{"formula": "LiSi", "sg": "I4_1/a", "case": "n-type carriers", "xc": "r2SCAN + spin-orbit coupling", "remark": "The undoped crystal's own electrons and holes change the coefficient by 10 μV/K or more up to 10¹⁹ per cm³ at 300 K, up to 10²⁰ at 600 K and up to 10²⁰ at 900 K, and the second set's often at heavier doping and lower temperature too. Those values hang on the gap, and on giving electrons and holes the same relaxation time. r2SCAN usually makes a gap too narrow. HSE06 gives these bands a gap of 0.23 eV", "(PF/τ)_max (300 K, abs(S) ≥ 100 μV/K) [×10¹⁰ W/(m K² s)]": 13}
{"formula": "vacancy-ordered double perovskite Rb2TiI6", "xc": "HSE06", "theoretical minimum direct energy gap [eV]": 1.74, "theoretical band gap including spin-orbit coupling [eV]": 1.55, "theoretical min. direct gap (incl. SOC) [eV]": 1.57}
{"formula": "Y2NiZnSi2", "sg": "Pmm2", "xc": "r2SCAN", "hyperbolic window width [eV]": 0.00, "⟨ε2^inter⟩ (800–2500 nm)": 29}
{"formula": "Sc2Rh5AlB2", "sg": "P4/mmm", "xc": "r2SCAN", "volume per atom [Å3/atom]": 14.0}
{"formula": "RbPu(AsO4)2", "sg": "P-1", "xc": "r2SCAN", "closest As–O contact distance [Å]": 1.63, "closest Pu–O contact distance [Å]": 2.11, "closest Rb–O contact distance [Å]": 3.01}
{"formula": "K2CrPu3O12", "sg": "C2/m", "xc": "r2SCAN", "effective mass of electrons at an angle of 5° to the crystallographic a axis [m_e]": 1.8, "electron effective mass along [010] [m_e]": 2.5, "me* at 5° from the ab-plane normal [m_e]": 9.9}
{"formula": "RbCl", "sg": "Pm-3m", "xc": "r2SCAN+rVV10", "root-mean-square displacement of Rb along one axis at 0 K [Å]": 0.054, "root-mean-square displacement of Cl along one axis at 0 K [Å]": 0.064}
{"formula": "IrPt3", "sg": "Pmmm", "xc": "r2SCAN", "electron-phonon coupling parameter": 0.638, "electron mean free path (EMFP) at 300 K [nm]": 3.562}